Calculations on CaRh3Ge7 (space group R-3c) with r2SCAN yield a CIELAB lightness of 77, a redness (a*) of 1, a CIELAB yellow-blue coordinate b* of -1 and a metric chroma C*ab of 1.
With r2SCAN, we obtain for Ba4Al3Si5 (space group P-6m2) a CIELAB lightness of 65, a redness (a*) of 1, a CIELAB yellow-blue coordinate b* of -3 and a metric chroma C*ab of 4.
With r2SCAN, we obtain for tetragonal Ni2ZnSi (space group P4/mmm) a CIELAB lightness of 72, a redness (a*) of 5, a CIELAB yellow-blue coordinate b* of -1 and a metric chroma C*ab of 5.
With r2SCAN, we obtain for rhombohedral Sc4RhAgGa2 (space group R-3m) a CIELAB lightness of 70, a redness (a*) of -1, a CIELAB yellow-blue coordinate b* of 3 and a metric chroma C*ab of 3.